Computed values

| formula | symmetry | theory | result |
|---|---|---|---|
| Al2B2P3As | P3m1 | AM05 | unit-cell volume 129.9 Å³; number of atoms in the cell 8; volume per atom 16.24 Å³ |
| sodium zirconium fluoride Na2ZrF6 | P-62m | GGA-PBEsol | cell volume (Z = 1) 102.0 Å³; volume per atom 11.33 Å³ |
| GaSb5Te9 | P3m1 | rVV10 | cell volume V (15 atoms) 497.4 Å³ |
| strontium palladium oxide SrPdO2 | P4/mmm | SevenNet-l3i5 (machine-learned potential) | cell volume 58.80 Å³; number of atoms in the cell 4 |
| CsCl-type LuHg | Pm-3m | GGA-PBEsol | cell volume (Z = 1) 46.36 Å³ |
| LiAlTiO4 | P4122 | r2SCAN meta-GGA | volume of the conventional unit cell 268.0 Å³; number of atoms in the cell 28 |
| W8Sb16O47Se | P1 | r²SCANh | conventional cell volume (72 atoms) 1051 Å³ |
| intermetallic Ir3Pd | Pm-3m | PET-OMat-S (machine-learned potential) | cell volume V 58.69 Å³; number of formula units Z 1; volume per atom 14.67 Å³ |